{"compound": "monoclinic K3Nb2AsSe11", "space_group": "Cc, monoclinic", "method": "HSE", "computed band gap E_g [eV]": 1.9}
{"compound": "CaMg4Ag2", "space_group": "Cmmm", "method": "r²SCAN", "minimum Ag–Ag interatomic distance [Å]": 2.69, "nearest-neighbour Mg–Ag distance [Å]": 2.77, "nearest-neighbour Ca–Ag distance [Å]": 3.38}
{"compound": "Y4Al2O9", "space_group": "P21/c", "system": "at 300 K", "method": "r²SCAN", "cubic anharmonic force as a percentage of the harmonic force at classical thermal displacements": 14, "percentage of the inverse lifetime of heat-carrying phonons due to four-phonon collisions": 20, "percentage contribution of tunneling to thermal conductivity": 34}
{"compound": "HfTiZr4Si4", "space_group": "P4/m", "method": "r²SCAN", "remark": "doubtful", "density of states within about 0.2 eV of the Fermi energy [states/eV per atom]": 0.819}